DFT results

Al4S7Zn in Pmn21 by r²SCAN+rVV10 shifted to the HSE06 gap → refractive index n (λ → ∞) 2.06, high-frequency dielectric constant 4.23, real refractive index (589 nm) 2.12, Δn (long-wavelength limit) 0.066, birefringence at 589 nm 0.075, Vd 24
RbNaZn2P2 in P-3m1 by r²SCAN shifted to the HSE06 gap → refractive index n (λ → ∞) 2.68, high-frequency dielectric constant 7.20, real refractive index (589 nm) 3.08, Δn (long-wavelength limit) 0.542, birefringence at 589 nm 0.768, photon energy at which the direct absorption coefficient reaches 1 μm⁻¹ 1.68 eV